Simulation summary

Ni(IO3)2·2H2O (space group Pbca, No. 61) by r2SCAN+rVV10 -> mean Bader basin volume (Ni) 8.5 Å³, mean Bader basin volume (H) 1.7 Å³, mean Bader basin volume (I) 17.1 Å³, mean Bader basin volume (O) 15.8 Å³
Cs2NaPuCl6 (space group Fm-3m) by r2SCAN+U -> mean Bader basin volume (Cs) 40.7 Å³, mean Bader basin volume (Na) 8.8 Å³, mean Bader basin volume (Pu) 19.9 Å³, mean Bader basin volume (Cl) 35.4 Å³
IrCoCl6 (space group P1, No. 1) by r2SCAN+U+rVV10 -> mean Bader basin volume (Co) 10.3 Å³, mean Bader basin volume (Ir) 13.9 Å³, mean Bader basin volume (Cl) 25.6 Å³
SnVNb (space group I4mm, No. 107) by DFT (r2SCAN) -> mean Bader basin volume (Nb) 17.7 Å³, mean Bader basin volume (V) 13.2 Å³, mean Bader basin volume (Sn) 21.8 Å³
TiFeBi2O6 (space group Pm, No. 6) by r2SCAN+U -> mean Bader basin volume (Bi) 19.7 Å³, mean Bader basin volume (Fe) 10.9 Å³, mean Bader basin volume (Ti) 7.5 Å³, mean Bader basin volume (O) 13.8 Å³
CuCaSrGeSi2 (space group Fmmm, No. 69) by DFT (r2SCAN) -> mean Bader basin volume (Sr) 18.7 Å³, mean Bader basin volume (Ca) 14.9 Å³, mean Bader basin volume (Cu) 20.2 Å³, mean Bader basin volume (Ge) 27.8 Å³, mean Bader basin volume (Si) 24.8 Å³
PdMn2O6 (space group P-31m, No. 162) by r2SCAN+U+rVV10 -> mean Bader basin volume (Mn) 6.9 Å³, mean Bader basin volume (Pd) 11.2 Å³, mean Bader basin volume (O) 11.9 Å³
AgPt2Ba2 (space group Immm, No. 71) by DFT (r2SCAN) -> mean Bader basin volume (Ba) 26.1 Å³, mean Bader basin volume (Pt) 27.5 Å³, mean Bader basin volume (Ag) 24.4 Å³
KCaN3H6 (space group P2_1/c, No. 14) by DFT (r2SCAN) -> mean Bader basin volume (K) 20.8 Å³, mean Bader basin volume (Ca) 12.6 Å³, mean Bader basin volume (N) 19.0 Å³, mean Bader basin volume (H) 5.1 Å³
GaBaLiF6 (space group P312, No. 149) by DFT (r2SCAN) -> mean Bader basin volume (Li) 2.9 Å³, mean Bader basin volume (Ba) 25.8 Å³, mean Bader basin volume (Ga) 6.5 Å³, mean Bader basin volume (F) 15.6 Å³
Ni2MoSi2 (space group P4/mbm, No. 127) by DFT (r2SCAN) -> mean Bader basin volume (Mo) 14.6 Å³, mean Bader basin volume (Ni) 11.2 Å³, mean Bader basin volume (Si) 11.1 Å³
WErO4Br (space group P-1, No. 2) by DFT (r2SCAN) -> mean Bader basin volume (Er) 13.2 Å³, mean Bader basin volume (W) 11.0 Å³, mean Bader basin volume (O) 15.8 Å³, mean Bader basin volume (Br) 35.0 Å³
Sc2NiP (space group Amm2) by DFT (r2SCAN) -> mean Bader basin volume (Sc) 11.2 Å³, mean Bader basin volume (Ni) 21.0 Å³, mean Bader basin volume (P) 23.2 Å³
Ti6CN (space group C2/m, No. 12) by DFT (r2SCAN) -> mean Bader basin volume (Ti) 14.5 Å³, mean Bader basin volume (C) 14.7 Å³, mean Bader basin volume (N) 12.0 Å³
Ir2ZnSi (space group Cmcm) by DFT (r2SCAN) -> mean Bader basin volume (Ir) 18.3 Å³, mean Bader basin volume (Zn) 10.2 Å³, mean Bader basin volume (Si) 7.9 Å³
IrTe2S6 (space group C2/m) by r2SCAN+rVV10 -> mean Bader basin volume (Ir) 15.5 Å³, mean Bader basin volume (Te) 20.2 Å³, mean Bader basin volume (S) 24.8 Å³